DFT results

## Sr2YGaS5 (Cmc21, orthorhombic), absolute temperature 600 K
r²SCAN results
50% quantile of the κL-weighted phonon frequency distribution: 48 cm-1
90% quantile of the κL-weighted phonon frequency distribution: 134 cm-1

## Y2Pd5Au (Pbam, orthorhombic)
r²SCAN results
DOS at the Fermi level: 0.18 per eV per atom

## C12H22Cl2CoN2O12 (P-1, triclinic)
r2SCAN+U+rVV10 shifted to the HSE06 gap results
direct absorption onset at α = 1 μm⁻¹: 3.90 eV
calculated offset of the absorption onset above the band gap: 0.02 eV
direct absorption onset at α = 10 μm⁻¹: 4.76 eV
direct optical absorption coefficient α at λ = 589 nm: 0.00 per μm
η_max of an ideal 0.5 μm thick solar cell (direct transitions only): 0.1 %

## Sc5Ti3N8 (R-3m)
r²SCAN results
resistivity × MFP, worst axis: 12.5 ×10⁻¹⁶ Ω m²